Q: What does HSE06@PBE give for the 2H-Si0.5Ge0.5(10-10) surface (H-passivated thin film, t = 13.6 Å)?
A: The conduction band minimum below the vacuum level is 3.4 eV.

Q: What does r2SCAN+rVV10+SOC give for an isolated sheet of tungsten disulfide?
A: The conduction band minimum below the vacuum level is 3.9 eV.